Simulation summary

AlB2N3 in P63mc, at 8 GPa by DD-r2SCANH -> computed E$_g$ 5.97 eV
FeNi$_2$Ir in Pmmn by DFT (r2SCAN) -> interband ε$_2$ at 0.5 eV 47, interband ε$_2$ at 0.75 eV 60, interband ε$_2$ at 1 eV 48, interband ε$_2$ at 1.25 eV 44, interband ε$_2$ at 1.5 eV 41, interband ε$_2$ at 2 eV 39
ScNb$_5$C$_6$ in C2/m by DFT (r2SCAN) -> volume-normalised absorption cross-section of a small spherical particle in water over 400–700 nm 14 μm²/μm³, volume-normalised absorption cross-section of a small spherical particle in water over 700–1350 nm 9.1 μm²/μm³
C$_8$H$_4$N$_2$Se$_2$ in P2$_1$/c, under an applied pressure of 1.5 GPa by HSE06+D3 -> atomic volume 11.6 Å³/atom